DFT results

[rev-vdW-DF2] NH4In2I3 (Cmm2): cell volume V (20 atoms) = 450.8 Å³
[SevenNet-0 (machine-learned potential)] TiSi2-type TiGe2: cell volume V (24 atoms) = 387.8 Å³
[GGA-PBEsol] CaAg2Cu4 (I4/mmm): unit cell volume = 219.4 Å³, number of formula units Z = 2
[PET-OMat-S (machine-learned potential)] CdZnTe2 (P-4m2): unit cell volume = 131.3 Å³, number of atoms in the cell = 4
[GFN1-xTB (tight binding)] β-Si3N4: volume of the unit cell (14 atoms) = 158.6 Å³
[GGA-PBEsol] monoclinic Ba2BiTaO6: conventional cell volume = 310.7 Å³, number of atoms in the cell = 20
[r²SCAN] Ag4Au3Sn (Immm): volume of the conventional unit cell = 291.8 Å³, number of atoms in the cell = 16
[GGA-PBEsol] TiW (Cmmm): unit cell volume (4 atoms) = 62.53 Å³, volume per atom = 15.63 Å³
[r²SCAN] V3Pb (P63/mmc): unit cell volume (8 atoms) = 128.7 Å³
[HSEsol] BaSrCaRuO6 (F-43m) (remark: not the ground state): unit cell volume (40 atoms) = 546.1 Å³
[DFT-LDA] AlBN2 (R3m): unit cell volume (hexagonal axes) = 96.22 Å³, number of atoms in the cell = 12
[revPBE] Ti2Ga (P63/mmc): cell volume (Z = 2) = 99.23 Å³